First-principles data

GW (G0W0 from HSE06) predicts that BaYCuCoO5 [P4mm] has a renormalisation factor Z at the valence-band maximum of 0.77 and a Z(CBM) of 0.74.
DFT-r2SCAN predicts that CaTaRu2 [P4/mmm] has a C11 of 303 GPa, a C12 of 99.7 GPa, a C13 of 71.7 GPa, a C33 of 192 GPa, a C44 of 60.0 GPa and a C66 of 69.6 GPa.
r2SCAN+rVV10 gives C11H10O5 [P21] an E_hull of 176 meV/atom, an E_coh of 5.15 eV per atom and a mass density of 1.62 g/cm3.
DFT-r2SCAN gives K2Bi(IO3)5 [Aem2] a mean Bader effective charge Q_B of K of 0.89 e, a mean Bader effective charge Q_B of Bi of 2.14 e, a mean Bader effective charge Q_B of I of 2.69 e and a mean Bader effective charge Q_B of O of -1.16 e.
r2SCAN+rVV10 predicts that NiTiTe2 [Pmna] has a reflectivity at 450 nm of 42 %, a reflectivity at 550 nm of 43 %, a reflectivity at 633 nm of 44 % and a reflectivity at 650 nm of 43 %.
r2SCAN+rVV10 shifted to the HSE06 gap predicts that Sr2ZrTe4 [Pbam] has a calculated absorption onset relative to the band gap of 0.42 eV, an energy at which direct absorption first reaches 10 per micrometre of 1.99 eV, an α_direct at λ = 589 nm of 16 per μm and a theoretical maximum power conversion efficiency of a 0.5 μm thick solar cell from direct absorption of 20.3 %.
DFT-HSE06 gives BaOsTeO6 [P312] a calculated minimum direct energy gap of 1.32 eV.
HSE06 with spin–orbit coupling predicts that electrons in ScGaO3 [R-3] has a maximum S²σ/τ at 300 K of 41 ×10¹⁰ W/(m K² s), a maximum S²σ/τ at 600 K of 58 ×10¹⁰ W/(m K² s) and a maximum S²σ/τ at 900 K of 65 ×10¹⁰ W/(m K² s).
DFT-r2SCAN predicts that LiPbP3O9 [P-1] (evaluated at temperature T = 300 K) has a phonon frequency below which 50% of the heat is carried for a grain size of 100 nm of 52 cm^-1 and a phonon frequency below which 90% of the heat is carried for a grain size of 100 nm of 522 cm^-1.
r2SCAN+rVV10 gives Rb2MoO2S2 [C2/c] (evaluated at temperature T = 300 K) a phonon frequency below which 50% of the heat is carried for a grain size of 100 nm of 37 cm^-1.
DFT-HSE06 predicts that the (001) surface of La3Pt3P2 [Cmcm] (7.7 Å film) has a calculated band gap of 0.00 eV.
DFT-r2SCAN predicts that Nb5Zn [Cmmm] has a g(E_F) of 0.98 per eV per atom.
DFT-r2SCAN gives RhHf2N2 [I4/mmm] a plasma frequency ω_p of 5.3 eV, a Fermi-surface rms of the electron group velocity of 0.71 ×10⁶ m/s, a logarithmic average phonon frequency ω_log of 19 meV, an Allen–Dynes root-mean-square phonon frequency ω_2 of 30 meV, a λ⟨ω²⟩ of 310 meV² and a λ-weighted median phonon energy of 15 meV.
DFT-HSE06 gives Fe4CoPt3 [P4/mmm] (same cell size and shape as Fe4CoNi3) a N(E) within ~0.2 eV of E_F of 0.347 states/eV per atom, an electron spin polarization in an energy window around E_F of -40.67 % and a largest on-site spin moment of 3.318 μB.
DFT-r2SCAN predicts that B2 ScCo has a net spin moment of 0.00 Bohr magnetons per atom.
RPBE predicts that a (111)-oriented surface of Pt6CuGa [Fm-3m] (remark: on the Pt3Cu side of (111), nearest to Pt) has a DFT-RPBE H2 dissociation barrier starting from the gas-phase molecule of 0.14 eV and a RPBE transition-state energy for H2 dissociation of 0.14 eV.